We ran r2SCAN+U on Cs2V3MoF12 [R-3m] and found that its density of states at the Fermi level is 0.11 per eV per atom. We ran r2SCAN meta-GGA on FePt12Ga3 [P4/mmm] and found that its density of states at the Fermi level is 0.63 per eV per atom. When FeRh6Zn5 [Immm] is calculated with r2SCAN meta-GGA, the density of states at the Fermi level is 0.43 per eV per atom. When ZrNi3Zn9 [C2/m] is calculated with r2SCAN meta-GGA, the density of states at the Fermi level is 0.37 per eV per atom. When Pt2CuSn [P4/mmm] is calculated with r2SCAN meta-GGA, the density of states at the Fermi level is 0.29 per eV per atom. We ran r2SCAN meta-GGA on SrZr3N4 [P63/mmc] and found that its density of states at the Fermi level is 0.21 per eV per atom. When CsReBr6 [C2/c] is calculated with r2SCAN+rVV10, the density of states at the Fermi level is 0.48 per eV per atom. When LaIrPdSi2 [I-4m2] is calculated with r2SCAN meta-GGA, the density of states at the Fermi level is 0.71 per eV per atom. We ran r2SCAN+U on Ag3NiBr2F6 [C2/m] and found that its density of states at the Fermi level is 0.19 per eV per atom. We ran r2SCAN meta-GGA on BaAu2GaSn [P4/nmm] and found that its density of states at the Fermi level is 0.46 per eV per atom. We ran r2SCAN meta-GGA on SmRuAsO [P4/nmm] and found that its density of states at the Fermi level is 0.22 per eV per atom. When Sc2CuAl [Fm-3m] is calculated with r2SCAN meta-GGA, the density of states at the Fermi level is 0.62 per eV per atom. When Y2RuB6 [Pbam] is calculated with r2SCAN meta-GGA, the density of states at the Fermi level is 0.085 per eV per atom. When NbRhIrZn [F-43m] is calculated with r2SCAN meta-GGA, the density of states at the Fermi level is 0.62 per eV per atom. We ran r2SCAN meta-GGA on Ba3Pt3In [C2/m] and found that its density of states at the Fermi level is 0.46 per eV per atom. We ran r2SCAN meta-GGA on TaNi2Pt5 [Pbam] and found that its density of states at the Fermi level is 0.69 per eV per atom.